[HSE06+D3] cubic HgCsCl₃: net spin moment = 0.00 μ_B/atom
[PBE] tetragonal Ir₄EuB₄ [P4₂/n]: net spin moment = 0.73 μ_B/atom
[r2SCAN+rVV10] Rb2SbBrCl4 [P1]: net spin moment = 0.00 μ_B/atom
[r²SCAN] trigonal PtIrLa₂ [P3̄m1]: net spin moment = 0.00 μ_B/atom